Within r2SCAN+rVV10 with HSE06 band edges, antisite cadmium on the tellurium sublattice (Cd_Te) in MgCdTe2 (space group #115) (remark: further charges may be stable) is found to have a no-phonon line energy for electron trapping by the defect in charge state +1 of 1.22 eV, a Franck–Condon relaxation energy on electron trapping by the +1 charge state of 0.88 eV, an average vibrational quantum for electron capture by a centre of charge +1 of 10 meV, a S (Huang–Rhys, lower bound) for e⁻ capture at q = +1 of 84.1 and a classical barrier for electron capture by multiphonon emission at a center of charge +1 of 0.03 eV.
Si2C (space group #138) was studied in DFT-r2SCAN, where its K0 equals 153 GPa.
Within DFT-r2SCAN, a neutral N vacancy in ScHf2N3 (space group P63/mmc) (N-rich) is found to have a defect formation energy of 4.43 eV.
Within DFT-PBEsol, Hg2SeTe (space group #121) is found to have a mean atomic volume of 31.7 Å³ per atom.
double perovskite Ca2AlTaO6 (at a temperature of 600 K) was studied in DFT-r2SCAN, where its lattice component of thermal conductivity (κl) equals 3.6 W/m·K, its lattice thermal conductivity without isotope scattering equals 3.6 W/m·K, its phonon thermal conductivity κph in grains of size 100 nm equals 3.0 W/m·K, its thermal diffusivity due to phonons equals 1.0 mm²/s, its volumetric heat capacity at constant volume equals 3.45 MJ/(m³ K) and its heat-capacity-weighted anharmonic phonon linewidth as a percentage of frequency equals 4.3.
Hf4TaW3Si4 (space group #121) (biaxially strained by -1.5% in the (001) plane) was studied in DFT-PBEsol, where its strain energy equals 10.04 meV atom⁻¹ and its average in-plane stress (tensile positive) equals -6.745 GPa.
InSb2Se4Br (space group #12) was studied in DFT-r2SCAN, where its E_coh equals 2.87 eV per atom.
Within r2SCAN + spin-orbit coupling, holes in RbSc(SeO3)2 (space group P63mc) is found to have a maximum power factor per unit relaxation time (PF/τ) at 600 K of 15 ×10¹⁰ W/(m K² s) and a maximum power factor per unit relaxation time (PF/τ) at 900 K of 17 ×10¹⁰ W/(m K² s).
Within DFT-r2SCAN, the Hf2Ni(312) surface (space group #140) (spin-restricted) is found to have a surface energy γ of 2.07 J/m^2.
The (210) surface of FeAl (space group P21/m) was studied in DFT-r2SCAN, where its work function Φ equals 4.56 eV.
KIrSi (space group #129) was studied in r2SCAN+rVV10, where its formation energy per atom equals -0.48 eV per atom.
Within DFT-r2SCAN, the vacancy-chlorine pair (V_Zn–Cl_S) in zinc-blende ZnS (space group #216) is found to have a metastable charge-state transition level (0/1-) referenced to the VBM of 0.28 eV.
Rh2GaGe (space group #225) was studied in PET-OMat-S (machine-learned potential), where its min. optical phonon freq. at Γ (imag. as negative) equals 131.8 1/cm.
Within r2SCAN + spin-orbit coupling, holes in Ag3InGa2Se6 (space group I-4) (remark: The undoped crystal's own electrons and holes change the coefficient by 10 μV/K or more up to 10¹⁹ per cm³ at 900 K, and the second set's often at heavier doping and lower temperature too. Those values, of which some even have their sign reversed, hang on the gap, and on giving electrons and holes the same relaxation time. r2SCAN usually makes a gap too narrow. HSE06 gives these bands a gap of 1.21 eV) is found to have a maximum power factor per unit relaxation time (PF/τ) at 300 K of 6.0 ×10¹⁰ W/(m K² s), a maximum power factor per unit relaxation time (PF/τ) at 600 K of 16 ×10¹⁰ W/(m K² s) and a maximum power factor per unit relaxation time (PF/τ) at 900 K of 23 ×10¹⁰ W/(m K² s).
Within DFT-HSE06, C5H12ClNO (space group #14) is found to have a calculated minimum direct energy gap of 7.51 eV and a calculated Eg^SOC of 7.37 eV.
Within DFT-r2SCAN, VNi12Sb3 (space group #123) is found to have a magnetic moment of 0.10 μ_B/atom.
NaCu2PdCl6 (space group R-3) was studied in DFT-r2SCAN, where its Cu–Cl nearest-neighbor distance equals 2.20 Å, its Pd–Cl nearest-neighbor distance equals 2.48 Å and its Na–Cl nearest-neighbor distance equals 2.79 Å.
Ga3AlN3As (space group #156) was studied in HISS+SOC, where its mean atomic volume equals 13.3 Å³ per atom.
Within DFT-r2SCAN, alpha-CaSiN2 is found to have a highest lattice vibrational frequency of 1033 1/cm, a frequency of the highest longitudinal optical (LO) mode at the Γ point of 1033 1/cm, an average phonon wavenumber of 469 1/cm, a Debye temperature ΘD based on the mean phonon frequency ⟨ω⟩ of 899 K, a largest gap in the vibrational density of states (VDOS) of 83 1/cm and a vibrational zero-point energy of 87.2 meV atom⁻¹.
Within vdW-DF2, Sr2PdAl (space group #160) is found to have a density of states within about 0.2 eV of the Fermi energy of 0.835 states/eV per atom and a ⟨vF⟩ of 3.931 10⁵ m/s.
In2Al3As5 (space group #44) was studied in DFT-PBEsol, where its effective mass of electrons equals 0.07 mₑ.
Zn4Ga7Al (space group P-3m1) was studied in DFT-r2SCAN, where its shear modulus G equals 23.7 GPa, its Young's modulus equals 63.6 GPa, its Poisson's ratio equals 0.34, its ρ_calc equals 6.41 g/cm³, its hydrostatic bulk modulus equals 65.6 GPa and its universal anisotropy index (5G_V/GR + KV/KR − 6) equals 1.6.
Within r2SCAN+rVV10, the Pt3Sn (111)–gallium nitride (11−20) interface is found to have an interface spacing of 2.17 Å.
Within DFT-HSE06, a sulfur-site vacancy (V_S) in HgZn2S3 (space group #43) (Wyckoff 16b, (x, y, z) = (0.02, 0.42, 0.62)) (remark: further charges may be stable) is found to have a charge-state transition level (2+/0) referenced to the VBM of 0.97 eV and a charge-state transition level (2+/0) under the CBM of 1.14 eV.